Simulation summary

VMo$_2$O$_8$ [P$\bar{3}$m1, no. 164] by rev-vdW-DF2 -> volume of the unit cell (11 atoms) 163.5 Å³
Ti3CrRh2 [Cmmm] by r2SCAN meta-GGA -> unit cell volume 171.2 Å³, number of atoms in the cell 12